Computed values

Q: What does a study of an altermagnet's splitting in HSE06 (with r²SCAN's k-mesh correction) give for Cu₂Co₂SnS₅ (space group C2, monoclinic)?
A: The HSE06-calculated average altermagnetic (AM) splitting of opposite-spin bands is 0.056 eV.

Task: estimate the a study of an altermagnet's splitting in HSE06 (with r²SCAN+U's k-mesh correction) result for CoFeO(AsO₄) (space group C2/c, monoclinic) (remark: from a coarse k-mesh).
Answer: HSE06-calculated average altermagnetic (AM) splitting of opposite-spin bands 0.074 eV

Q: What does a test of r²SCAN's magnetic order (no splitting calculated) give for Ca₃Cu₂O₄Cl₂ (space group I4/mmm, tetragonal)?
A: The HSE06-calculated average altermagnetic (AM) splitting of opposite-spin bands is 0.000 eV.

Q: What does a study of an altermagnet's splitting in HSE06 (with r²SCAN's k-mesh correction) give for KMn₂AsTe (space group I4mm, tetragonal)?
A: The HSE06-calculated average altermagnetic (AM) splitting of opposite-spin bands is 0.317 eV.

Task: estimate the a test of r²SCAN+rVV10's magnetic order (no splitting calculated) result for KFe2TaSe4 (space group Cm).
Answer: HSE06-calculated average altermagnetic (AM) splitting of opposite-spin bands 0.000 eV

Q: What does a test of r²SCAN+U's magnetic order (no splitting calculated) give for CdFeF₅ (space group C2/c, monoclinic)?
A: The HSE06-calculated average altermagnetic (AM) splitting of opposite-spin bands is 0.000 eV.

Task: estimate the a study of an altermagnet's splitting in HSE06 (with r²SCAN's k-mesh correction) result for MgMnS₂ (space group P222₁, orthorhombic) (remark: from a coarse k-mesh).
Answer: HSE06-calculated average altermagnetic (AM) splitting of opposite-spin bands 0.107 eV

Task: estimate the a study of an altermagnet's splitting in HSE06 (with r²SCAN's k-mesh correction) result for NaLa2RuO6 (space group P21/c) (remark: from a coarse k-mesh).
Answer: HSE06-calculated average altermagnetic (AM) splitting of opposite-spin bands 0.025 eV

Q: What does a study of an altermagnet's splitting in HSE06 (with r²SCAN's k-mesh correction) give for Ca₂MnOsO₆ (space group P2₁/c, monoclinic)?
A: The HSE06-calculated average altermagnetic (AM) splitting of opposite-spin bands is 0.028 eV.

Task: estimate the a study of an altermagnet's splitting in HSE06 (with r²SCAN+U's k-mesh correction) result for Mg₄Ni₃O₈ (space group I4/mmm, tetragonal) (remark: from a coarse k-mesh).
Answer: HSE06-calculated average altermagnetic (AM) splitting of opposite-spin bands 0.059 eV

Q: What does a study of an altermagnet's splitting in HSE06 (with r²SCAN+U's k-mesh correction) give for CoCrHTeO₆ (space group Pc, monoclinic)?
A: The HSE06-calculated average altermagnetic (AM) splitting of opposite-spin bands is 0.055 eV.